Simulation summary

Ta4Nb2C5 [C2/m, monoclinic] by r2SCAN meta-GGA -> width of the hyperbolic region 0.00 eV, mean imaginary dielectric constant ε₂ due to interband transitions at wavelengths of 800 to 2500 nm 44
K2Tl3InCl6 [C2/m] by r2SCAN+rVV10 -> mean Bader basin volume V_Bader of K 21.0 Å^3, mean Bader basin volume V_Bader of Tl 32.4 Å^3, mean Bader basin volume V_Bader of In 30.8 Å^3, mean Bader basin volume V_Bader of Cl 34.6 Å^3
TbNbO4 [P2/c] by r2SCAN meta-GGA -> elastic modulus (E) 186 GPa
Cu2CdSnTe4 [I-42m, tetragonal], Cr substitutional on Sn (Cr_Sn), growth conditions giving the lowest defect formation energy by r2SCAN+rVV10 with HSE06 band edges -> defect formation energy at the valence band maximum (q = 0) 1.00 eV, defect formation energy at the valence band maximum (q = -1) 1.55 eV, defect formation energy at the valence band maximum (q = -2) 2.58 eV
NbNi14Sn [P4/mmm, tetragonal] by r2SCAN meta-GGA -> Sn 5p orbital occupancy per atom 3.1, occupied Sn 5p band centre relative to EF -4.83 eV
β-Al0.25Ga1.75O3/β-AlGaO3 heterostructure on a (−201) β-Ga2O3 substrate by a dielectric-dependent hybrid + spin-orbit coupling (remark: this method failed a lab check: barrier for holes) -> VBO (first layer − the second layer) 0.147 eV
KVO2(SO4)·3H2O (100) surface [P21, monoclinic], O-terminated, with H, 2 O and S beneath, from the bulk band edges by HSE06 hybrid DFT -> valence band maximum below the vacuum level 8.82 eV
Ti2CrMn [Fm-3m, cubic] by r2SCAN meta-GGA -> D_calc 5.95 g/cm³, energy relative to the most stable decomposition products 42 meV/atom, cohesion energy 4.04 eV per atom, DOS at EF 0.72 per eV per atom
La2IBr2 [C2/m, monoclinic] by HSE06 hybrid DFT -> computed energy gap 0.00 eV
YHf5N6 [C2/m], (10-1) surface by the study of adsorption in HSE06 (starting from r2SCAN's structures) -> HSE06 adsorption energy of CO -1.287 eV
BaLaZn2Si2 [P-3m1, trigonal], Cd substitutional on Zn (Cd_Zn), 1 out of 8 by vdW-DF2 -> N(E) within ~0.4 eV of EF 0.526 states/eV per atom
Ti3Ta3N7 [R3, rhombohedral], wavelength: 633, thickness: 10 by PBEsol, for the best-conducting or the mean polarisation (remark: above a zero of ε1 at 0.35 eV that is too damped to count) -> lowest plasmon excitation energy (polarization-averaged or polarized along the best-conducting direction) 15.01 eV